DFT results

* CuS₂(110)/Sc₂O₃(110): r2SCAN+rVV10 (remark: this method failed a lab check: work of separation) work of separation (WoS) 0.637 J m⁻²
* hexagonal GaN(0001)A/BP(111)B: r2SCAN+rVV10 work of separation (WoS) 4.57 J m⁻², shortest interatomic distance across the interface 1.72 angstrom
* ScPd₃(111)/W₅Si₃(101): r2SCAN+rVV10 work of separation (WoS) 3.89 J m⁻², shortest interatomic distance across the interface 2.41 angstrom, ΔΦ (ScPd₃ relative to W₅Si₃) -0.21 eV
* Fm-3m Rh(110) on F-43m BAs(110): r2SCAN+rVV10 (remark: this method failed a lab check: work of separation) work of separation (WoS) 3.91 J m⁻²
* In₂Si₂O₇(110)/NaErS₂(0001): r2SCAN+rVV10 work of separation (WoS) 0.667 J m⁻², shortest interatomic distance across the interface 2.12 angstrom, interface dipole potential 2.88 eV
* HfSiS(001)/MnGa(001): r2SCAN+rVV10 work of separation (WoS) 1.79 J m⁻², shortest interatomic distance across the interface 2.31 angstrom
* RuGe(110)/LiZnN(110): r2SCAN+rVV10 work of separation (WoS) 2.06 J m⁻², shortest interatomic distance across the interface 1.89 angstrom, interface dipole potential 1.72 eV
* Zr(0001)/RbPrSe₂(0001): r2SCAN+rVV10 (remark: this method failed a lab check: work of separation) work of separation (WoS) 0.23 J m⁻²
* CaO(100)/rhombohedral Al₂O₃(0001): r2SCAN+rVV10 work of separation (WoS) 1.84 J m⁻², shortest interatomic distance across the interface 1.77 angstrom, interface dipole potential -0.376 eV
* interface between Pd(111) and HfSiO₄(100) (zircon type): r2SCAN+rVV10 (remark: this method failed a lab check: a work of adhesion's change between two substrates) interfacial cleavage energy 1.01 J m⁻², work of adhesion (capped at twice the metal surface energy) 1.01 J m⁻², equilibrium wetting angle θ_eq 118 degrees
* In(101) on MoN-ended MoN(11−20) (δ-MoN structure): r2SCAN+rVV10 interfacial cleavage energy 2.09 J m⁻², work of adhesion (capped at twice the metal surface energy) 1.03 J m⁻², equilibrium wetting angle θ_eq 0 degrees, interface spacing 2.21 angstrom
* BaSi₂O₅(100)/cubic ZnS(111)A: r2SCAN+rVV10 work of separation (WoS) 0.48 J m⁻², shortest interatomic distance across the interface 2.04 angstrom, interface dipole potential -1.71 eV
* TiTe₂(0001)/ZrGe(110): r2SCAN+rVV10 work of separation (WoS) 0.774 J m⁻², shortest interatomic distance across the interface 2.84 angstrom, ΔΦ (TiTe₂ relative to ZrGe) 1.24 eV
* Pd₃P₂S₈(0001)/BeO(101̄0): r2SCAN+rVV10 work of separation (WoS) 0.12 J m⁻², shortest interatomic distance across the interface 2.84 angstrom, interface dipole potential -0.05 eV
* Sb(0001)/SrPd₅(101̄0): r2SCAN+rVV10 work of separation (WoS) 2.45 J m⁻², shortest interatomic distance across the interface 2.47 angstrom, ΔΦ (Sb relative to SrPd₅) -1.10 eV
* Fm-3m Th(100) on F-43m BAs(110): r2SCAN+rVV10 (remark: this method failed a lab check: work of separation) work of separation (WoS) 2.35 J m⁻²
* Pt(111)/Fe(110): r2SCAN+rVV10 work of separation (WoS) 5.27 J m⁻², shortest interatomic distance across the interface 2.37 angstrom, ΔΦ (Pt relative to Fe) 0.781 eV
* interface between Ir(111) and ZnWO₄(010) (wolframite type): r2SCAN+rVV10 (remark: this method failed a lab check: a work of adhesion's change between two substrates) interfacial cleavage energy 1.04 J m⁻², work of adhesion (capped at twice the metal surface energy) 1.04 J m⁻², equilibrium wetting angle θ_eq 130 degrees
* ScPt(111)/RuS₂(100): r2SCAN+rVV10 (remark: this method failed a lab check: work of separation) work of separation (WoS) 2.56 J m⁻²
* ScSe(100)/CuAl₂(101): r2SCAN+rVV10 work of separation (WoS) 1.23 J m⁻², shortest interatomic distance across the interface 2.60 angstrom, ΔΦ (ScSe relative to CuAl₂) -1.66 eV
* Ag₃Sn(001)/RbCl(100): r2SCAN+rVV10 (remark: this method failed a lab check: work of separation) work of separation (WoS) 0.36 J m⁻²
* GaSb(110)/LiC(011): r2SCAN+rVV10 work of separation (WoS) 0.331 J m⁻², shortest interatomic distance across the interface 2.03 angstrom, interface dipole potential 1.48 eV
* W(110) on Nb2O5(100) (B-type pentoxide structure): r2SCAN+rVV10 (remark: this method failed a lab check: a work of adhesion's change between two substrates) interfacial cleavage energy 2.41 J m⁻², work of adhesion (capped at twice the metal surface energy) 2.41 J m⁻², equilibrium wetting angle θ_eq 113 degrees
* ScNi₂(111)/Tc(0001): r2SCAN+rVV10 work of separation (WoS) 4.88 J m⁻², shortest interatomic distance across the interface 2.53 angstrom, ΔΦ (ScNi₂ relative to Tc) 0.07 eV
* interface between K(110) and Ta-terminated TaN(101̄1) (tungsten carbide structure): r2SCAN+rVV10 interfacial cleavage energy 1.11 J m⁻², work of adhesion (capped at twice the metal surface energy) 0.265 J m⁻², equilibrium wetting angle θ_eq 0 degrees, interface spacing 2.94 angstrom
* CuInO₂(011̄2)/CdBr₂(0001) [4H polytype]: r2SCAN+rVV10 work of separation (WoS) 0.348 J m⁻², shortest interatomic distance across the interface 3.11 angstrom, interface dipole potential 0.455 eV
* Au(111)/TaO₂(100): r2SCAN+rVV10 work of separation (WoS) 0.863 J m⁻², shortest interatomic distance across the interface 2.82 angstrom, ΔΦ (Au relative to TaO₂) 0.988 eV
* TlErS₂(0001)/Nb₂Se₉(010): r2SCAN+rVV10 work of separation (WoS) 0.33 J m⁻², shortest interatomic distance across the interface 3.16 angstrom, interface dipole potential -1.04 eV
* interface between CuAu(101) and TiSi(001) (FeB type): r2SCAN+rVV10 interfacial cleavage energy 2.83 J m⁻², work of adhesion (capped at twice the metal surface energy) 2.81 J m⁻², equilibrium wetting angle θ_eq 0 degrees, interface spacing 1.54 angstrom
* ZnSnP₂(100)/BeTe(100), coincidence cell 2: r2SCAN+rVV10 interfacial separation energy per unit area 1.85 J m⁻², shortest interatomic distance across the interface 2.18 angstrom, interface dipole energy -0.87 eV
* YOF(0001)/BaS(100): r2SCAN+rVV10 work of separation (WoS) 0.37 J m⁻², shortest interatomic distance across the interface 2.77 angstrom, interface dipole potential 0.30 eV
* Pd₅B₂(100)/WSe₂(0001): r2SCAN+rVV10 (remark: this method failed a lab check: work of separation) work of separation (WoS) 1.06 J m⁻²